Simulation summary

1. BiSnSbO₆ in P-31c, Sb vacancy defect: hybrid DFT (HSE06) transition level above valence band (-3/-5) 1.52 eV, transition level below conduction band (-3/-5) 1.92 eV
2. Lu₂WO₆ in P2/c, O vacancy defect, Wyckoff site 4g, x = 0.35, y = 0.03, z = 0.07: hybrid DFT (HSE06) (remark: further charges may be stable) transition level above valence band (+2/+1) 3.61 eV, transition level below conduction band (+2/+1) 1.10 eV, transition level above valence band (+1/0) 3.79 eV, transition level below conduction band (+1/0) 0.92 eV
3. CdZn₄Se₅ in I-4m2, Zn self-interstitial: r2SCAN with HSE06 band edges (remark: further charges may be stable) transition level above valence band (+2/0) 1.77 eV, transition level below conduction band (+2/0) 0.34 eV
4. Zr₃TiO₈ in I-42m, Al substituting for Ti: DD-RSH-CAM transition level above valence band (+1/-1) 1.67 eV, transition level below conduction band (+1/-1) 4.46 eV